First-principles data

| Compound | Symmetry | Method | Result |
|---|---|---|---|
| W3MoO12 | R-3 | DFT-PBE | volume of the unit cell (hexagonal axes) 674.3 Å³; number of formula units Z 3; volume per atom 14.05 Å³ |
| α-cristobalite silica | - | rigid-ion Morse (force field) | cell volume V (Z = 4) 159.4 Å³ |